Calculated properties

PdY (#63), -1.2% uniaxial strain along [010] / HSE03 / lowest zone-center optical phonon frequency (negative if imaginary): 91.10 1/cm